[DFT-r2SCAN] Ca₂Y₂Pt₃ in No. 166: average imaginary part of the interband relative permittivity (800–2500 nm) = 33
[DFT-r2SCAN] YRhSi₃ in No. 65: average imaginary part of the interband relative permittivity (800–2500 nm) = 26